* HZO [I4$_{1}$md, No. 109]: r2SCAN spontaneous electric polarisation (P$_{s}$) 0.0 μC/cm2, barrier height for polarisation switching, upper bound 31.3 meV atom⁻¹, upper bound on the polar well depth 31.3 meV atom⁻¹, energy difference ΔE (non-polar reference minus polar structure) 31.3 meV atom⁻¹
* Sr(VO)2(PO4)2·4H2O [Cc]: r2SCAN+U shifted to the HSE06 gap threshold energy for direct absorption of 1 per micrometer 4.09 eV, calculated onset–gap separation (E$_{onset}$ − E$_{gap}$) 0.29 eV, threshold energy for direct absorption of 10 per micrometer 6.52 eV, 589 nm absorption coefficient due to k-conserving transitions 0.00 per μm, ideal solar cell efficiency for a 0.5 μm thick absorber with direct absorption only 0.0 %
* Al$_{2}$GeSe [I-42d, No. 122], holes: r2SCAN with spin–orbit coupling Seebeck coefficient S at T = 900 K and doping concentration 1e+18 cm⁻³ 762 μV K⁻¹, Seebeck coefficient S at T = 900 K and doping concentration 1e+19 cm⁻³ 565 μV K⁻¹, Seebeck coefficient S at T = 900 K and doping concentration 1e+20 cm⁻³ 367 μV K⁻¹, Seebeck coefficient S at T = 900 K and doping concentration 1e+21 cm⁻³ 177 μV K⁻¹
* MgZrP2 [R-3m]: r2SCAN average Mg Bader charge 1.68 e, average Zr Bader charge 1.92 e, average P Bader charge -1.80 e
* lithium indium sulfide [Pna2$_{1}$, No. 33], 300 K: r2SCAN a-axis lattice thermal conductivity of a single 100 nm grain 3.1 W/(m K), grain-interior phonon thermal conductivity parallel to b at 100 nm grain size 3.0 W/(m K), c-axis lattice thermal conductivity of a single 100 nm grain 3.7 W/(m K)
* In$_{2}$Pd$_{2}$CaBa [P-3m1, No. 164]: r2SCAN width of the hyperbolic region 0.00 eV, ⟨ε$_{2}$^inter⟩ (800–2500 nm) 27
* strontium cerate [Pnma, No. 62]: r2SCAN shifted to the HSE06 gap index of refraction along a at a wavelength of 589 nm 2.09, refractive index along the b axis at 589 nm 2.07, n (E ∥ c, λ = 589 nm) 2.09
* ScAgZn4 [P6/mmm]: r2SCAN distance between nearest zinc atoms 2.50 Å, shortest Ag–Zn distance 2.89 Å, shortest Sc–Zn distance 2.93 Å
* Sn$_{2}$Mn$_{2}$Tl$_{3}$KTe$_{8}$ [P222, No. 16]: HSE06 calculated E$_{g}$ (with SOC) 1.23 eV
* GaAu$_{5}$Ag$_{6}$ [Immm, No. 71]: r2SCAN shortest Au–Ga distance 2.77 Å, distance between nearest silver atoms 2.85 Å, distance between nearest gold atoms 2.88 Å
* MoLiNaO$_{4}$ [Cmcm, No. 63]: r2SCAN shifted to the HSE06 gap index of refraction along a at a wavelength of 589 nm 1.84, refractive index along the b axis at 589 nm 1.90, n (E ∥ c, λ = 589 nm) 1.88
* Zn$_{8}$PdIr$_{2}$ [Cmmm, No. 65]: r2SCAN (ρλ)_max (worst transport axis) 18.4 ×10⁻¹⁶ Ω m²